HgReCl$_6$ (P$\bar{3}$1c, trigonal) by r2SCAN+rVV10 -> spin-spiral stabilization energy relative to the most stable collinear configuration 4.1 meV per magnetic atom, spin-spiral rotation angle per unit length 369 ° per nm, modulation period of the spiral spin structure 10 angstrom, deviation from collinearity of the nearest mutually rotated spins in the spin spiral 60 deg